Simulation summary

RPA@r2SCAN predicts that tetragonal MoMnAl (space group I4mm) has a heat of formation of -0.20 eV/atom.
DFT-r2SCAN predicts that monoclinic ZrWO₄ (space group P2₁/c) has a heat of formation of -2.88 eV/atom.
DFT-r2SCAN predicts that Mg3MoO6 (space group R-3) has a heat of formation of -2.62 eV/atom.
DFT-r2SCAN gives monoclinic La₃Cu₂Ag₄ (space group C2/m) a heat of formation of -0.24 eV/atom.
DFT-PBEsol predicts that Nb3Mo2Ru2Ga2 (space group I4/mmm) has a heat of formation of -0.27 eV/atom.
r2SCAN+rVV10 predicts that monoclinic C₆H₈Cl₂N₂Pd (space group P2/c) has a heat of formation of -0.24 eV/atom.
PET-OMAD-S (machine-learned potential) predicts that rhombohedral Ga₅P₂As₂Sb (space group R3m) has a heat of formation of -0.27 eV/atom.
DFT-r2SCAN predicts that orthorhombic Sr₃Mg₃Ag₂ (space group Pnma) has a heat of formation of -0.16 eV/atom.
DFT-r2SCAN predicts that tetragonal Sr₂PdAuN (space group P4/mmm) has a heat of formation of -0.67 eV/atom.
vdW-DF-cx gives monoclinic sodium antimony disulfide a heat of formation of -0.73 eV/atom.
DFT-r2SCAN predicts that Ca6Ag5Al (space group Immm) has a heat of formation of -0.26 eV/atom.
DFT-r2SCAN gives cubic Pb₂GdAl₃O₈ (space group Pn3̄m) a heat of formation of -2.80 eV/atom.
DFT-r2SCAN gives orthorhombic Mn₂FeAl (space group Imm2) a heat of formation of -0.16 eV/atom.
rev-vdW-DF2 gives rhombohedral BaZnOSe (space group R3m) a heat of formation of -1.84 eV/atom.
PET-MAD-S 1.6 (machine-learned potential) predicts that Zn3Se2Te (space group I-4m2) has a heat of formation of -0.76 eV/atom.
DFT-r2SCAN gives CoTi2WN5 (space group C2/m) a heat of formation of -0.96 eV/atom.